DFT results

According to r2SCAN, Dy2Cu(SO4)2(TeO3)2 (space group P-1) (remark: without LO-TO splitting) has a highest optical phonon frequency at Γ of 1188 cm^-1.